Simulation summary

Compound; Symmetry; System; Theory; Remark; Result; lab value
Cd₂HgZn₂S₅; Cm; -; HSE06 hybrid DFT; -; volume 23.2 Å³ per atom; -
Ti4SiAsN2; P-6m2; -; r2SCAN meta-GGA; -; mean interband ε2 from 800 to 2500 nm 39; -
YUPt₆; P4/mmm; -; r2SCAN meta-GGA; -; site moments (U) 1.59 μB; -
TlLaSTe; R3m; using the KLaSTe cell parameters; AM05; -; theoretical smallest direct gap 2.183 eV; -
K₂Ni₂TeO₆; C2/m; -; r²SCAN+U; -; "electron mass (at 5° from the normal to the ab plane) 0.62 m_e; electron mass (across that direction) 0.48 m_e"; -
Gd₃Si₂S₈At; C2/c; -; r2SCAN meta-GGA; -; net moment 0.00 μB per atom; -
cubic perovskite potassium calcium trichloride; -; -; r²SCAN+rVV10; -; "energy above hull 67 meV/atom; cohesive energy 3.98 eV/atom; density 2.05 g/cm³"; KCaCl3 (chlorocalcite, Pnma): density 2.155 g/cm³ (calculated from unit cell, X-ray)
Lu₅As₂O₁₀Cl; C2/m; -; HSE06 hybrid DFT; -; "theoretical least direct gap 4.22 eV; theoretical band gap with spin-orbit coupling 4.08 eV"; -
CaPb3 on diamond(110); -; -; r2SCAN meta-GGA; -; interface energy 4.59 J/m²; -
GdMnSi; P4/nmm; -; DFT (PBEsol); -; "electron phonon coupling lambda (carriers by spin, minority) 0.38; transport electron phonon coupling (carriers by spin, minority) 0.39"; -
(101̄0)-oriented MnCo surface; P3̄m1; slab thickness = 4.2 Å; r2SCAN meta-GGA; -; net moment 2.84 μB per atom; -
C₁₆H₂₀CoN₁₄S₂; P1̄; -; r²SCAN+rVV10; -; net moment 0.06 μB per atom; -
lithium calcium orthosilicate (Li₂CaSiO₄); I4̄2m; temperature: 300 K; r2SCAN meta-GGA; -; "cubic forces at classical thermal displacements percent of harmonic 15; four phonon percent of heat carrying phonons scattering 12; tunnelling percent of conductivity 5"; -
Rb3Li2AgF9; P-3m1; -; r2SCAN meta-GGA; -; site moments (Ag) 0.46 μB; -
zircon scandium orthovanadate; -; -; r2SCAN meta-GGA; -; "thermal pressure at 300 K (a) 2.1 MPa/K; thermal pressure at 300 K (b) 2.1 MPa/K; thermal pressure at 300 K (c) 4.5 MPa/K"; -
sulphur (S); P3₂21; -; r²SCAN+rVV10 and r²SCAN; signs depend on the cell's orientation; "piezoelectric strain coefficient (d11) -0.1 pC/N; piezoelectric strain coefficient (d14) 1.2 pC/N"; -